C12H20N4O12P4 [P-1]; r2SCAN+rVV10; nearest-neighbour bond length d(H–N): 1.04 Å; nearest-neighbour bond length d(C–H): 1.08 Å; shortest C–C distance: 1.38 Å; nearest-neighbour bond length d(P–O): 1.48 Å
La8Ag2Sn [C2/m]; DFT-r2SCAN; nearest-neighbour bond length d(La–Ag): 3.01 Å; nearest-neighbour bond length d(La–Sn): 3.40 Å